DFT results

Q: What does DFT (PBEsol) give for Rh3Ru5 [P2/m] (P = 2 GPa)?
A: The volume per atom is 13 Å³ per atom.